First-principles data

According to r²SCAN+rVV10, C12H16N2O5 (space group P-1, no. 2) has an electrons per atom (filled shells, C 2p) of 2.6, a band centre from the valence band top (filled shells, C 2p) of -4.81 eV, an electrons per atom (filled shells, H 1s) of 0.6, a band centre from the valence band top (filled shells, H 1s) of -5.37 eV, an electrons per atom (filled shells, O 2p) of 4.7 and a band centre from the valence band top (filled shells, O 2p) of -2.96 eV.
According to DFT-r2SCAN, AgIn6Ga3 (space group P21/c, no. 14) has a volume of 23.4 Å³/atom.
At the PET-OMat-S (machine-learned potential) level, InAl2P2Sb (space group Cm, no. 8) shows a volume of 25.3 Å³/atom.
According to MS1, In4GeSb2Se (space group I-42m) has a volume of 32.5 Å³/atom.
According to the RPA on formation and cohesion (on r²SCAN's orbitals), Ba2Sr(CO3)3 (space group P63mc, no. 186) has a cohesive energy by the RPA of 5.66 eV per atom and a formation energy by the RPA of -2.43 eV per atom.
According to HSE06 + spin-orbit coupling, Bi2Ge2S5 (space group P-3m1, no. 164) has a undoped Seebeck coefficient with scattering by density of states (300 K) of -795 μV/K, a undoped Seebeck coefficient with scattering by density of states (600 K) of -413 μV/K and a undoped Seebeck coefficient with scattering by density of states (900 K) of -302 μV/K.
At the DFT-r2SCAN level, beta-SrGe(PO4)2 (remark: without LO-TO splitting) shows a highest zone-center phonon of 1208 cm-1.
At the SCAN level, O replacing N (O_N) (next to 1 Ti and 3 W) in TiWN2 (space group P3m1, no. 156) (6.25% O-doped) shows a density of states within about 0.4 eV of the Fermi level of 0.467 states/eV per atom.
At the DFT-r2SCAN level, PdP2 (space group C2/c) shows a hole mass (at 29° from the normal to the ab plane) of 0.39 m_e, a hole mass (along b) of 0.66 m_e and a hole mass (at 29° from a) of 7.3 m_e.
According to DFT-r2SCAN, Cu6Zn2Si (space group C2/m, no. 12) has a states at the Fermi level per eV per atom of its element (Cu 3d) of 0.081, a states at the Fermi level per eV per atom of its element (Zn 3d) of 0.008 and a states at the Fermi level per eV per atom of its element (Si 3p) of 0.46.
At the r²SCAN+U level, Ba3Fe2InO9 (space group P-3m1) shows a mean Bader charge (Ba) of 1.59 e, a mean Bader charge (Fe) of 1.95 e, a mean Bader charge (In) of 1.97 e and a mean Bader charge (O) of -1.18 e.
At the DFT-r2SCAN level, TaNb2Si6 (space group C222, no. 21) shows a permittivity at 633 nm (ε1) of 21 and a permittivity at 633 nm (ε2) of 16.
According to r²SCAN+rVV10 and r²SCAN, Cd2ZnTe3 (space group Cc, no. 9) has an elastic constant (C44) of 14.7 GPa, an elastic constant (C55) of 14.3 GPa, an elastic constant (C66) of 18.8 GPa, an elastic constant (C15) of 6.5 GPa, an elastic constant (C25) of -6.0 GPa and an elastic constant (C35) of 0.2 GPa.
At the AM05 level, Ru3MoN2 (space group P3m1, no. 156) shows a formation energy of 0.34 eV/atom.
At the DFT-r2SCAN level, Pt2Sn5 (space group R-3m, no. 166) shows a permittivity at 633 nm (ε1) of -5.7 and a permittivity at 633 nm (ε2) of 34.
At the r²SCAN, intrinsic part, bands filled at 300 K level, MgRu2Ir3 (space group P-6m2, no. 187) shows a spin Hall conductivity in r2SCAN with the spin along its own flow of 292 ħ/e S/cm and a spin Hall conductivity in r2SCAN of -134 ħ/e S/cm.
At the r²SCAN+rVV10 level, Fe3Si(111) on rhombohedral InSe(0001) shows a shortest distance across of 2.38 Å and an interface dipole of -1.57 eV.
At the r²SCAN + spin-orbit coupling level, holes in CuAlTe2 (space group Pm) (remark: The undoped crystal's own electrons and holes change the coefficient by 10 μV/K or more up to 10¹⁸ per cm³ at 900 K, and the second set's often at heavier doping and lower temperature too. Those values hang on the gap, and on giving electrons and holes the same relaxation time. r2SCAN usually makes a gap too narrow. HSE06 gives these bands a gap of 1.30 eV) shows a Seebeck coefficient at 600 K (doping 1e+18 per cm³) of 538 μV/K, a Seebeck coefficient at 600 K (doping 1e+19 per cm³) of 344 μV/K, a Seebeck coefficient at 600 K (doping 1e+20 per cm³) of 182 μV/K and a Seebeck coefficient at 600 K (doping 1e+21 per cm³) of 87 μV/K.
At the DFT-r2SCAN level, Sr2YHfO6 (space group P21/c, no. 14) shows a plasma frequency of 0.89 eV, a rms Fermi velocity of 0.80 ×10⁵ m/s, a resistivity times mean free path of 53.8 ×10⁻¹⁶ Ω m², a lowest plasma frequency of 0.87 eV, a highest plasma frequency of 0.92 eV and a resistivity times mean free path along best axis of 50.5 ×10⁻¹⁶ Ω m².
According to r²SCAN+rVV10 shifted to the HSE06 gap, C2H8Br3CuNO (space group P-1, no. 2) has a refractive index at long wavelengths of 1.85, an electronic permittivity of 3.43, a refractive index at 589 nm of 2.03, a birefringence at long wavelengths of 0.301, a birefringence at 589 nm of 0.572 and an onset of direct absorption at 1 per μm of 2.25 eV.
At the DFT-HSE06 level, amorphous SiLaOx (Si:La = 90:10) (remark: a learned potential made the glass) shows a computed gap with tail states of 5.941 eV.
According to DFT-r2SCAN, the Bi–vacancy pair moving on the Si sublattice in 3C-silicon carbide (-1 charge state, unpaired electrons: 2) (remark: The final single points moved r2SCAN's barrier by +0.19 eV, so it depends on the k-points, or on which electronic state a run finds; At the lowest form or the saddle a carrier is only weakly bound, and spreads over much of the supercell; In HSE06 the form with 0 unpaired electrons is 0.09 eV lower, and its own barrier is 4.93 eV) has a migration barrier (in all three dimensions) of 4.32 eV and a top of the highest hop in which the guest moves of 2.90 eV.
At the DFT-r2SCAN level, Ba6Sn2N (space group P21/c, no. 14) shows an effective density of valence states at 300 K of 4.6e+18 per cm³ and a distance to the next valence band of its spin of 0.01 eV.
According to r²SCAN+rVV10, inverse perovskite Ba3SiO has a highest phonon frequency of 308 cm-1, a mean phonon frequency of 130 cm-1, a Debye temperature of the mean phonon frequency of 249 K, a widest phonon gap of 0 cm-1, a zero point energy of 24.2 meV/atom and an isochoric specific heat at 298 K of 0.262 J/(g K).
At the MACE-MPA-0 (machine-learned potential) level, TaCo4 (space group I4/m) (remark: doubtful: it relaxed to a cell whose proportions differ from the given one's by over 8%) shows a lowest optical phonon at the zone centre (negative if imaginary) of 135.0 cm⁻¹.
At the DFT-r2SCAN level, ErPtSb (space group F-43m) shows a highest polar longitudinal frequency of 152 cm-1.
At the DFT-r2SCAN level, Cs2RbAsO4 (space group Imm2) shows an electron mass (along b) of 0.45 m_e, an electron mass (along c) of 0.48 m_e and an electron mass (along a) of 0.50 m_e.
At the DFT-r2SCAN level, Ni3Pd4Cu2 (space group C2/m) shows a volume of 13.0 Å³/atom.
According to DFT-r2SCAN, BaAcNpN4 (space group I4mm, no. 107) has an energy above hull of 58 meV/atom, a cohesive energy of 5.38 eV/atom, a density of 8.88 g/cm³ and a formation energy with spin-orbit coupling of -1.272 eV/atom.
According to DFT-r2SCAN, DyNi4B (space group P6/mmm, no. 191) has an interband ε2 (0.5 eV) of 78, an interband ε2 (0.75 eV) of 62, an interband ε2 (1 eV) of 45, an interband ε2 (1.25 eV) of 31, an interband ε2 (1.5 eV) of 29 and an interband ε2 (2 eV) of 26.
According to DFT-r2SCAN, La2AcPuO8 (space group P2/m, no. 10) has a magnetic moment of 0.08 μB/atom.
At the r²SCAN+rVV10 level, Ba2ZnSb2 (space group Ibam) shows a density of 5.45 g/cm³, an energy above competing phases of -58 meV/atom and a cohesive energy of 3.41 eV/atom.